Simulation summary

1. Ag2CdGeTe2Se2 (C2), Li on Cd's site, in the growth that favours it most: r2SCAN+rVV10 with HSE06 band edges formation energy (EF = Eg/2) 0.44 eV